Co1 O3 Pd1 (space group R-3) / r2SCAN+U / elastic stiffness C15 -16.1 GPa
Ca2 Ru1 Zn3 (space group R-3m) / rVV10 / atomic volume 19.3 Å3/atom
CdAsP (space group I212121), electrons / HSE06 + SOC / maximum power factor divided by relaxation time at room temperature 5.3 ×10¹⁰ W/(m K² s) / maximum power factor divided by relaxation time at 600 K 17 ×10¹⁰ W/(m K² s) / maximum power factor divided by relaxation time at 900 K 33 ×10¹⁰ W/(m K² s)
Sr2Ge2Se5 (space group P21/c), F on Se's site, site 4e at 0.32 0.51 0.29, in the growth that favours it most / r2SCAN+rVV10 with HSE06 band edges (remark: further charges may be stable) / defect formation energy E^f for a mid-gap Fermi level 0.82 eV
NiMnO3 (space group Pnna) / a test of r2SCAN+U's magnetic order (no splitting calculated) (remark: not an altermagnet) / mean AM spin splitting at the HSE06 level 0.000 eV
Al1 Hf1 N1 Y2 (space group P4/mmm) / r²SCAN / average partial charge on yttrium by Bader partitioning 1.48 e / average partial charge on hafnium by Bader partitioning 0.83 e / average partial charge on aluminum by Bader partitioning -1.71 e / average partial charge on nitrogen by Bader partitioning -2.07 e
Ge1 Mg1 O8 V2 (space group C2/m), (10-1) slab / r²SCAN / surface formation energy 0.65 J/m²
Ge4 Hf2 Pd4 Sc1 (space group Immm) / r²SCAN / magnitude of CQ(Hf) 766 MHz / highest nuclear quadrupole resonance frequency of hafnium 152 MHz / main component Vzz of the EFG tensor at Pd -3.05 ×10²¹ V/m² / η of the EFG at Pd 0.38 / magnitude of CQ(Pd) 48.7 MHz / highest nuclear quadrupole resonance frequency of palladium 14.2 MHz